With HSE06, we obtain for ullmannite-type IrSbSe a conventional cell volume (12 atoms) of 237.4 Å³. Calculations on YLuB4C4 [P4/m] with r²SCAN yield a conventional cell volume (10 atoms) of 99.53 Å³ and a volume per atom of 9.953 Å³. With r²SCAN, we obtain for WMoN4 [Pmma] a conventional cell volume of 113.8 Å³ and a number of formula units Z of 2. Calculations on Li2W2O7 [P-1] with r²SCAN yield a conventional cell volume of 271.9 Å³, a number of formula units Z of 2 and a volume per atom of 12.36 Å³. Calculations on LaY3Ag2 [P4/mmm] with MACE-MPA-0 (machine-learned potential) yield a conventional cell volume of 167.0 Å³ and a number of atoms in the cell of 6. With PBE, we obtain for Lu2Ag2In [P4/mbm] a conventional cell volume of 231.1 Å³ and a number of formula units Z of 2. Calculations on Ca2TiGeO6 [Fm-3m] with PET-OMat-S (machine-learned potential) yield a conventional cell volume (Z = 4) of 450.9 Å³. Calculations on C13H12F3IN2 [P-1] with r2SCAN+rVV10 yield a conventional cell volume (62 atoms) of 649.1 Å³ and a volume per atom of 10.47 Å³. Calculations on TiIrZn [P6_3/mmc] with r²SCAN yield a conventional cell volume of 86.88 Å³, a number of formula units Z of 2 and a volume per atom of 14.48 Å³. Calculations on Ta2Ti3C5 [Immm] with r2SCAN+D3(BJ)-ATM yield a conventional cell volume (Z = 2) of 209.6 Å³. Calculations on Ce2H2TeSe [P-3m1] with r²SCAN yield a conventional cell volume of 123.7 Å³, a number of formula units Z of 1 and a volume per atom of 20.62 Å³. Calculations on MgSeO4 [Cmcm] with HSE06 yield a conventional cell volume (Z = 4) of 295.0 Å³. Calculations on tetragonal perovskite RbTaO3 with PBE yield a conventional cell volume (5 atoms) of 69.25 Å³. With PBEsol, we obtain for Pd5Sn [C2/m] a conventional cell volume (12 atoms) of 183.3 Å³. Calculations on CsAgRe2O8 [P-3m1] with HSE06 yield a conventional cell volume (12 atoms) of 272.9 Å³. With MACE-MPA-0 (machine-learned potential), we obtain for Cu4Sn2S2Te3Se [P1] a conventional cell volume of 304.7 Å³ and a number of formula units Z of 1.